DFT-r2SCAN gives Ni2Cu3Al3 (P-62m) a V$_{zz}$(Ni) of -0.67 ×10²¹ V/m², an asymmetry parameter η of the Ni EFG tensor of 0.00, an absolute value of the nuclear quadrupole coupling constant of nickel of 2.63 MHz, a position of the highest-frequency peak in the nickel NQR spectrum of 1.32 MHz, a V$_{zz}$(Cu) of 2.80 ×10²¹ V/m² and an asymmetry parameter η of the Cu EFG tensor of 0.11.
DFT-r2SCAN predicts that the (100) surface of Pt2CuZn (I4/mmm) (4.0 Å film) has a mean distance to the closest neighbouring atom of 2.614 Å, a vertical distance between the film's topmost and bottommost nuclei of 2.158 Å and a minimum interatomic distance of 2.610 Å.
SCAN+rVV10 gives D03-ordered triiron aluminide (-2% biaxial strain in the (111) plane) a net magnetization of 1.8 μB/atom. Experiment gives unstrained Fe3Al (Fm-3m) a saturation moment per atom of 1.3 μB.
DFT-r2SCAN predicts that Ag$_3$CdIn (P2$_1$/m) has a bulk modulus B of 83 GPa.
DFT-r2SCAN predicts that Co2GaB (C2/c) has a D$_{calc}$ of 8.35 g/cc, an E$_{hull}$ (compound itself excluded from the hull) of 59 meV/atom, an E$_{coh}$ per atom of 4.80 eV/atom and a DOS at E$_F$ of 0.38 per eV per atom.
r2SCAN+rVV10 predicts that orthorhombic Si$_2$N$_2$O(110) with a rhombohedral Ni$_3$S$_2$(21-31) overlayer (remark: this method failed a lab check: work of separation) has a work of separation of 0.70 J/m2.
r2SCAN with hybrid band edges predicts that amorphous Hf0.7Sc0.3O1.13N0.48 on GaN (remark: a learned potential made the glass) has a valence band offset (hole barrier) of 0.0750 eV.
DFT-r2SCAN gives AgSnO(AsO4) (C2/c) an isochoric specific heat capacity (298 K) of 0.397 J/g·K.
r2SCAN+rVV10 predicts that Ba3GaS4Cl (Pnma) has a phonon cutoff frequency of 414 1/cm, an ω$_{LO}$,max at Γ of 414 1/cm, a DOS-weighted average phonon frequency ω$_{av}$ of 158 1/cm, a Debye temperature θ$_D$ from the average phonon frequency of 303 K, a maximum phonon gap of 120 1/cm and a zero-point energy of 29.4 meV/atom.
DFT-HSE06 gives a pair made of an As dopant on a N site and a vacant Ga site in wurtzite gallium nitride (remark: As_N–v_Ga(0) can rearrange into a lower defect; As_N–v_Ga can rearrange into a lower defect) a total spin moment for q = 0 of 1 Bohr magnetons.
r2SCAN+U predicts that LiNi$_5$CoO$_8$ (Immm) has a D$_{calc}$ of 5.83 g/cc and an E$_{hull}$ (compound itself excluded from the hull) of 11 meV/atom.
PET-OMat-S (machine-learned potential) gives Mo$_3$Pt$_{12}$Al (P4/mmm) a bulk modulus B of 237 GPa.
r2SCAN+U and HSE06 predicts that SrTi$_4$O$_8$ (P-1) has a total (electronic + ionic) dielectric constant of 24.
mTASK gives Ba$_3$SSe$_2$ (P-3m1) a calculated E$_g$^dir of 4.220 eV.
r2SCAN with spin–orbit coupling gives hole carriers in platinum diselenide (R-3m) (remark: The undoped crystal's own electrons and holes change the coefficient by 10 μV/K or more up to 10¹⁹ per cm³ at 300 K, up to 10²⁰ at 600 K and up to 10²⁰ at 900 K, and the second set's often at heavier doping and lower temperature too. Those values, of which some even have their sign reversed, hang on the gap, and on giving electrons and holes the same relaxation time. r2SCAN usually makes a gap too narrow. HSE06 gives these bands a gap of 0.46 eV) a thermopower S with 1e+18 carriers/cm³ at 900 K of -129 μV/K, a thermopower S with 1e+19 carriers/cm³ at 900 K of -116 μV/K, a thermopower S with 1e+20 carriers/cm³ at 900 K of 19 μV/K and a thermopower S with 1e+21 carriers/cm³ at 900 K of 89 μV/K.
DFT-r2SCAN gives pyrochlore lanthanum stannate a nearest-neighbour Sn–O distance of 2.08 Å and a nearest-neighbour La–O distance of 2.32 Å.